Calculations on cubic Heusler LuPt2In (compare: structure) with PBEsol yield a DFT energy gap at the PBEsol level of 0.00 eV.